Calculated properties

Calculations on Fe2Co3Ni3 (P4mm) with DFT-LDA (remark: another spin order may be lower) yield a total spin moment of 11.54 μB per formula unit.
Calculations on Ba8Sr8PbTi15O48 (Imm2, #44) with r2SCANh yield a total magnetic moment of 0.00 μB/formula unit.
With r2SCAN+rVV10, we obtain for La2O2F (P4/nmm, #129) a net moment m per formula unit of 0.00 μ_B.
Calculations on Co3Pd5 (P4/mmm, #123) with r2SCAN meta-GGA yield a net magnetic moment of 7.57 μB per formula unit.